First-principles data

[r²SCAN] hexagonal Pt3Y (space group P63/mmc): volume of the conventional unit cell = 276.6 Å³, number of atoms in the cell = 16
[PBEsol] orthorhombic AgAs4Ba2Li3Sr2 (space group Imm2): volume of the conventional unit cell (Z = 2) = 596.3 Å³, volume per atom = 24.84 Å³
[MACE-MPA-0+D3(BJ) (machine-learned potential)] monoclinic ordered Hf0.5Ti0.5O2 (space group C2/m): volume of the conventional unit cell = 309.5 Å³, number of atoms in the cell = 24
[LDA] tetragonal AgAl3CoNi (space group I4/mmm): volume of the conventional unit cell = 301.2 Å³, number of atoms in the cell = 24